First-principles data

| Formula | Space group | Theory | Mean atomic volume [Å³ per atom] |
|---|---|---|---|
| CaPt₂AlSn | P4/nmm, no. 129 | DFT (r2SCAN) | 20.3 |